Pd2Th [Cmcm]; r2SCAN; magnetic moment 0.00 μB per formula unit